Compound & Symmetry & System & Method & Remark & Result \\
\hline
BaClPPb & R3m & - & PET-MAD-S 1.6 (machine-learned potential) & - & shear modulus (VRH average) 11.09 GPa; polycrystalline Young's modulus (Hill) 27.68 GPa; single-crystal elastic constant C11 49.32 GPa; single-crystal elastic constant C12 13.27 GPa; single-crystal elastic constant C13 9.17 GPa; single-crystal elastic constant C33 19.90 GPa \\
InN2Sc & C2/m & - & DFT (PBEsol) & - & shear modulus (VRH average) 115.0 GPa; polycrystalline Young's modulus (Hill) 288.2 GPa; isotropic Poisson ratio (VRH) 0.253; longitudinal sound speed in the polycrystalline material 7.282 km s⁻¹; S-wave velocity of the polycrystalline material 4.188 km s⁻¹ \\
Cd3SeTe3Zn & R3m & - & SevenNet-0 (machine-learned potential) & - & shear modulus (VRH average) 9.28 GPa; polycrystalline Young's modulus (Hill) 25.52 GPa; single-crystal elastic constant C11 43.64 GPa; single-crystal elastic constant C12 26.19 GPa; single-crystal elastic constant C13 27.42 GPa; single-crystal elastic constant C33 62.91 GPa \\
Au4FeMnPd3 & Cm & - & PET-OMat-S (machine-learned potential) & - & shear modulus (VRH average) 39.89 GPa; polycrystalline Young's modulus (Hill) 109.1 GPa; frequency of the highest optical mode at Γ in the computed cell 179.4 cm-1; formation energy referenced to the C2/m phases of Mn2Au4Pd3 and Fe2Au4Pd3 1.040 meV/atom; isotropic Poisson ratio (VRH) 0.368; longitudinal sound speed in the polycrystalline material 3.696 km s⁻¹ \\
CGa2NV4 & P-3m1 & - & PET-MAD-S 1.6 (machine-learned potential) & - & shear modulus (VRH average) 107.1 GPa; polycrystalline Young's modulus (Hill) 263.2 GPa; single-crystal elastic constant C11 260.0 GPa; single-crystal elastic constant C12 37.55 GPa; single-crystal elastic constant C13 159.5 GPa; single-crystal elastic constant C33 344.4 GPa \\
Cl5F3H4Na4 & Cm & - & PET-MAD-S 1.6+D3(BJ) (machine-learned potential) & - & shear modulus (VRH average) 8.42 GPa; polycrystalline Young's modulus (Hill) 22.08 GPa; frequency of the highest optical mode at Γ in the computed cell 2449 cm-1; formation energy referenced to the Pnnm phases of NaHF2 and NaHCl2 19.59 meV/atom; isotropic Poisson ratio (VRH) 0.310; longitudinal sound speed in the polycrystalline material 3.887 km s⁻¹ \\
C10H5ClF2P2OS & P-1 & - & rVV10 & - & shear modulus (VRH average) 4.69 GPa; polycrystalline Young's modulus (Hill) 12.55 GPa; isotropic Poisson ratio (VRH) 0.339 \\
N2NiY2 & I4/mmm & - & MACE-MPA-0 (machine-learned potential) & - & shear modulus (VRH average) 81.02 GPa; polycrystalline Young's modulus (Hill) 205.3 GPa; single-crystal elastic constant C11 278.0 GPa; single-crystal elastic constant C12 87.83 GPa; single-crystal elastic constant C13 76.24 GPa; single-crystal elastic constant C33 284.4 GPa \\
Ba2CdO6Se & Fm-3m & - & DFT (PBEsol) & - & shear modulus (VRH average) 62.78 GPa; polycrystalline Young's modulus (Hill) 161.8 GPa; single-crystal elastic constant C11 215.1 GPa; single-crystal elastic constant C12 83.92 GPa; single-crystal elastic constant C44 60.97 GPa; isotropic Poisson ratio (VRH) 0.289 \\
As3Co4S4Sb & P1 & - & PET-OMat-S+D3(BJ) (machine-learned potential) & - & shear modulus (VRH average) 99.09 GPa; polycrystalline Young's modulus (Hill) 241.3 GPa; frequency of the highest optical mode at Γ in the computed cell 404.5 cm-1; formation energy referenced to the Pca21 phases of CoAsS and CoSbS 18.64 meV/atom; isotropic Poisson ratio (VRH) 0.218; longitudinal sound speed in the polycrystalline material 6.370 km s⁻¹ \\
Sc2Sn & P6_3/mmc & - & PET-OMat-S (machine-learned potential) & - & shear modulus (VRH average) 35.23 GPa; polycrystalline Young's modulus (Hill) 90.35 GPa; single-crystal elastic constant C11 121.3 GPa; single-crystal elastic constant C12 69.85 GPa; single-crystal elastic constant C13 25.65 GPa; single-crystal elastic constant C33 139.7 GPa \\
Au2Ba2S5U & C2/m & - & PET-OMat-S+D3(BJ) (machine-learned potential) & - & shear modulus (VRH average) 20.27 GPa; polycrystalline Young's modulus (Hill) 54.13 GPa; isotropic Poisson ratio (VRH) 0.335; longitudinal sound speed in the polycrystalline material 3.362 km s⁻¹; S-wave velocity of the polycrystalline material 1.674 km s⁻¹; θD from the mean sound velocity 192.6 K \\
Cu2GeS2Te & Imm2 & - & SevenNet-l3i5 (machine-learned potential) & - & shear modulus (VRH average) 21.19 GPa; polycrystalline Young's modulus (Hill) 56.98 GPa; isotropic Poisson ratio (VRH) 0.344; longitudinal sound speed in the polycrystalline material 4.202 km s⁻¹; S-wave velocity of the polycrystalline material 2.048 km s⁻¹; θD from the mean sound velocity 246.6 K \\
Cd4ZnO5 & I4 & - & MACE-MPA-0 (machine-learned potential) & - & shear modulus (VRH average) 42.80 GPa; polycrystalline Young's modulus (Hill) 114.8 GPa; single-crystal elastic constant C11 190.4 GPa; single-crystal elastic constant C12 102.2 GPa; single-crystal elastic constant C13 95.39 GPa; single-crystal elastic constant C33 138.3 GPa \\
Al2GaSb3 & Imm2 & - & DFT (PBEsol) & - & shear modulus (VRH average) 29.52 GPa; polycrystalline Young's modulus (Hill) 74.73 GPa; isotropic Poisson ratio (VRH) 0.266; empirically estimated Vickers hardness 4.457 GPa; longitudinal sound speed in the polycrystalline material 4.462 km s⁻¹ \\
SSc2Se & R3m & - & PET-OMAD-S (machine-learned potential) & - & shear modulus (VRH average) 56.97 GPa; polycrystalline Young's modulus (Hill) 142.8 GPa; single-crystal elastic constant C11 158.2 GPa; single-crystal elastic constant C12 48.32 GPa; single-crystal elastic constant C13 70.52 GPa; single-crystal elastic constant C33 180.4 GPa \\
AsH3K3Na3Sb2 & R3 & - & PET-OMAD-S (machine-learned potential) & - & shear modulus (VRH average) 7.31 GPa; polycrystalline Young's modulus (Hill) 18.83 GPa; frequency of the highest optical mode at Γ in the computed cell 1891 cm-1; formation energy referenced to the P3m1 phases of KNaSbH and KNaAsH 2.888 meV/atom; isotropic Poisson ratio (VRH) 0.289; longitudinal sound speed in the polycrystalline material 3.051 km s⁻¹ \\
AgPdSc2 & P4/mmm & - & MACE-MPA-0 (machine-learned potential) & - & shear modulus (VRH average) 28.95 GPa; polycrystalline Young's modulus (Hill) 77.37 GPa; single-crystal elastic constant C11 106.5 GPa; single-crystal elastic constant C12 65.40 GPa; single-crystal elastic constant C13 64.80 GPa; single-crystal elastic constant C33 107.1 GPa \\
MgTaAg6 & P4/mmm & on the lattice of MgTaPd6 & EAM (force field) & - & shear modulus (VRH average) 36.54 GPa; polycrystalline Young's modulus (Hill) 102.1 GPa; single-crystal elastic constant C11 175.8 GPa; single-crystal elastic constant C12 166.7 GPa; single-crystal elastic constant C13 153.3 GPa; single-crystal elastic constant C33 188.4 GPa \\
Hg2SeTe5Zn4 & P3m1 & - & DFT (r2SCAN) & - & shear modulus (VRH average) 19.77 GPa; polycrystalline Young's modulus (Hill) 52.02 GPa; single-crystal elastic constant C11 75.05 GPa; single-crystal elastic constant C12 32.14 GPa; single-crystal elastic constant C13 29.57 GPa \\
CaMgSi3 & Pmn2_1 & - & PET-MAD-S 1.6 (machine-learned potential) & - & shear modulus (VRH average) 18.09 GPa; polycrystalline Young's modulus (Hill) 48.62 GPa; isotropic Poisson ratio (VRH) 0.344; longitudinal sound speed in the polycrystalline material 5.902 km s⁻¹; S-wave velocity of the polycrystalline material 2.881 km s⁻¹; θD from the mean sound velocity 340.6 K \\
AgBO2 & I-42d & - & DFT (PBEsol) & - & shear modulus (VRH average) 83.57 GPa; polycrystalline Young's modulus (Hill) 221.1 GPa; single-crystal elastic constant C11 339.1 GPa; single-crystal elastic constant C12 137.2 GPa; single-crystal elastic constant C13 164.1 GPa \\
BaLa2Se3 & P-3m1 & - & PET-OMat-S (machine-learned potential) & - & shear modulus (VRH average) 26.83 GPa; polycrystalline Young's modulus (Hill) 68.92 GPa; single-crystal elastic constant C11 87.06 GPa; single-crystal elastic constant C12 30.18 GPa; single-crystal elastic constant C13 42.11 GPa; single-crystal elastic constant C33 76.75 GPa \\
Hf4MnPd3 & P4/mmm & on the lattice of Ti4MnPd3 & DFT (r2SCAN) & doubtful & shear modulus (VRH average) 60.38 GPa; isotropic Poisson ratio (VRH) 0.401; longitudinal sound speed in the polycrystalline material 4.890 km s⁻¹; S-wave velocity of the polycrystalline material 1.992 km s⁻¹; θD from the mean sound velocity 273.2 K \\
CdPbSTe & R3m & - & PET-OMAD-S (machine-learned potential) & - & shear modulus (VRH average) 6.19 GPa; polycrystalline Young's modulus (Hill) 16.82 GPa; single-crystal elastic constant C11 57.25 GPa; single-crystal elastic constant C12 47.54 GPa; single-crystal elastic constant C13 9.28 GPa; single-crystal elastic constant C33 11.07 GPa \\
BiBr6CsPb & P312 & - & DFT (LDA) & doubtful: it relaxed to a cell whose proportions differ from the given one's by over 8% & shear modulus (VRH average) 2.91 GPa; polycrystalline Young's modulus (Hill) 8.18 GPa; single-crystal elastic constant C11 24.24 GPa; single-crystal elastic constant C12 19.01 GPa; single-crystal elastic constant C13 10.37 GPa \\
GeHfO4 & I4_1/amd & - & MACE-MPA-0 (machine-learned potential) & - & shear modulus (VRH average) 76.83 GPa; polycrystalline Young's modulus (Hill) 204.2 GPa; single-crystal elastic constant C11 337.7 GPa; single-crystal elastic constant C12 81.33 GPa; single-crystal elastic constant C13 137.8 GPa; single-crystal elastic constant C33 429.6 GPa \\
Cu2GeMgTe4 & I-42m & - & DFT (PBEsol) & - & shear modulus (VRH average) 19.53 GPa; polycrystalline Young's modulus (Hill) 52.01 GPa; single-crystal elastic constant C11 68.71 GPa; single-crystal elastic constant C12 44.84 GPa; single-crystal elastic constant C13 42.79 GPa; single-crystal elastic constant C33 66.13 GPa \\
LaSiBi2 & P4/mmm & on the lattice of LaGeBi2 & DFT (r2SCAN) & - & shear modulus (VRH average) 20.32 GPa; polycrystalline Young's modulus (Hill) 54.34 GPa; single-crystal elastic constant C11 80.78 GPa; single-crystal elastic constant C12 48.63 GPa; single-crystal elastic constant C13 46.02 GPa; single-crystal elastic constant C33 63.31 GPa \\
NbPd2Ta & Pmma & SL with (m, n) = (1, 1) & PET-MAD-S 1.6 (machine-learned potential) & - & shear modulus (VRH average) 45.23 GPa; polycrystalline Young's modulus (Hill) 125.5 GPa; isotropic Poisson ratio (VRH) 0.388; longitudinal sound speed in the polycrystalline material 4.483 km s⁻¹; S-wave velocity of the polycrystalline material 1.921 km s⁻¹; θD from the mean sound velocity 254.0 K \\
MgNi5Sn & P4/mmm & - & PET-OMat-S (machine-learned potential) & - & shear modulus (VRH average) 43.52 GPa; polycrystalline Young's modulus (Hill) 117.5 GPa; single-crystal elastic constant C11 147.4 GPa; single-crystal elastic constant C12 120.6 GPa; single-crystal elastic constant C13 113.0 GPa; single-crystal elastic constant C33 189.8 GPa \\
CdF6MgRb2 & Fm-3m & - & SevenNet-l3i5 (machine-learned potential) & - & shear modulus (VRH average) 30.97 GPa; polycrystalline Young's modulus (Hill) 79.53 GPa; single-crystal elastic constant C11 110.5 GPa; single-crystal elastic constant C12 36.75 GPa; single-crystal elastic constant C44 27.55 GPa; isotropic Poisson ratio (VRH) 0.284 \\